Simulation summary

r²SCAN run on Al₃Pd₁₂W [P4/mmm, tetragonal] finished: ΔE_hull = 37 meV atom⁻¹, cohesion energy = 4.72 eV atom⁻¹, DOS at the Fermi level = 0.46 per eV per atom, Sommerfeld parameter γ from the bare DOS at EF = 17.4 mJ/(mol K²), ρ_calc = 10.94 g/cm3, energy of formation including the spin-orbit interaction = -0.473 eV atom⁻¹
PBEsol+DMFT run on TiNbAl4 [Amm2] finished: γ = 6.612 mJ/(mol K²)